{"formula": "Ba3PbTa2O9", "sg": "P-3m1", "xc": "PBEsol", "Debye temperature (elastic) [K]": 324.0}
{"formula": "frankdicksonite (barium difluoride)", "case": "started as fluorite", "xc": "PBEsol", "Poisson's ratio (Voigt–Reuss–Hill average)": 0.318, "vL (polycrystal) [km/s]": 4.384, "transverse elastic wave velocity in the polycrystal [km/s]": 2.265, "Debye temperature (elastic) [K]": 281.9, "measured": "Poisson's ratio 0.31 (cubic, polycrystal, 293 K), longitudinal speed of sound 4.342 km/s (fluorite, 298 K, Hill average, pulse superposition), transverse speed of sound 2.28 km/s (fluorite, polycrystal), Debye temperature 294 K (CaF2 type, 298 K, diffraction, X-ray Debye-Waller factors)"}
{"formula": "As₃Li₅MgZn", "sg": "P3m1", "case": "bands: hse06, direction: fastest, kelvin: 300, field: 100, length: 50", "xc": "ensemble Monte Carlo (on r2SCAN's valleys corrected by HSE06)", "maximum electron drift velocity [10⁷ cm/s]": 1.69, "applied field needed to bring electrons to 90% of their highest drift velocity [kV/cm]": 27, "electron drift velocity reduction from E_peak to 2E_peak [%]": 19, "electron drift velocity at 100 kV/cm [10⁷ cm/s]": 1.26, "ensemble-averaged electron energy at a field strength of 100 kV/cm [eV]": 0.370, "average electron transit velocity for the first 50 nm traveled in a 100 kV/cm field [10⁷ cm/s]": 2.41}
{"formula": "Al₂NiRh", "sg": "Fm3̄m", "case": "(111)-oriented surface, no spin", "xc": "r2SCAN+rVV10", "surface formation energy [J/m^2]": 2.2}
{"formula": "BiIn2Se4", "sg": "I4/m", "xc": "r2SCAN+rVV10", "mean net atomic charge of Bi from Bader analysis [e]": 0.86, "mean net atomic charge of In from Bader analysis [e]": 1.13, "mean net atomic charge of Se from Bader analysis [e]": -0.78}
{"formula": "InNaO₆Si₂", "sg": "C2/c", "xc": "r2SCAN (on a learned potential's structures, which DFT didn't relax again where its forces were small, with any size correction from that potential's own relaxations)", "3D percolation barrier for interstitial H migration [eV]": 1.373}
{"formula": "MgGe2", "sg": "R-3m", "xc": "r2SCAN", "DOS near EF (about ±0.4 eV) [states/eV per atom]": 0.229}
{"formula": "SiO2", "sg": "I-42d", "xc": "r2SCAN", "average linear thermal expansion coefficient at 300 K [ppm/°C]": 7.7, "mean CLTE, 300 K to 1000 K [ppm/°C]": 10.0, "direction-averaged linear thermal expansivity at 300 K from a full quasi-harmonic calculation [ppm/°C]": 7.7, "Grüneisen parameter γ at 300 K": 0.33, "isochoric temperature derivative of pressure at 300 K [MPa/K]": 0.54, "ZPE-induced relative change in equilibrium volume [% of volume]": 1.09, "measured": "SiO2 (amorphous, fused quartz fiber): linear thermal expansion coefficient 0.5 10⁻⁶/K; SiO2 (quartz, P3121): Grüneisen parameter 0.675 (298 K)"}
{"formula": "GaGeTi", "sg": "Cmcm", "xc": "r2SCAN", "ρ [g/cm3]": 6.66, "energy above the convex hull of competing phases [meV/atom]": 17, "energy of cohesion [eV per atom]": 4.26, "DOS at the Fermi level [per eV per atom]": 0.50}
{"formula": "Pt₂Si₂Zn", "sg": "C2/m", "xc": "r2SCAN", "density of states at the Fermi level [per eV per atom]": 0.27}
{"formula": "Cu₂InYb₂", "sg": "P4/mbm", "xc": "r2SCAN", "orbital-resolved DOS at EF for Yb 5d (eV⁻¹ per Yb atom)": 0.51, "orbital-resolved DOS at EF for Yb 4f (eV⁻¹ per Yb atom)": 1.08, "orbital-resolved DOS at EF for Cu 3d (eV⁻¹ per Cu atom)": 0.077, "orbital-resolved DOS at EF for In 5s (eV⁻¹ per In atom)": 0.029, "orbital-resolved DOS at EF for In 5p (eV⁻¹ per In atom)": 0.70}
{"formula": "Zr4IrPd", "sg": "Cmmm", "xc": "r2SCAN", "mean net atomic charge of Ir from Bader analysis [e]": -2.11, "mean net atomic charge of Pd from Bader analysis [e]": -1.35}
{"formula": "ordered Li₃As₀.₅Sb₀.₅", "sg": "P6̄m2", "xc": "PET-OMAD-S (machine-learned potential)", "bulk modulus [GPa]": 31}
{"formula": "BBaCuLaO₅", "sg": "P4bm", "xc": "r2SCAN", "net magnetization [Bohr magnetons per atom]": 0.0}
{"formula": "CuHg2InS4", "sg": "Pmn21", "case": "holes", "xc": "HSE06 with spin–orbit coupling", "largest ratio of power factor to scattering time at 300 K [×10¹⁰ W/(m K² s)]": 9.4, "largest ratio of power factor to scattering time at 600 K [×10¹⁰ W/(m K² s)]": 26, "largest ratio of power factor to scattering time at 900 K [×10¹⁰ W/(m K² s)]": 40}
{"formula": "PtSeTe/Mo₀.₅W₀.₅S₂ van der Waals heterostructure", "xc": "r2SCAN+rVV10 with HSE06 band edges", "remark": "this method failed a lab check: barrier for holes", "valence-band offset (Mo₀.₅W₀.₅S₂ minus PtSeTe) [eV]": -1.149}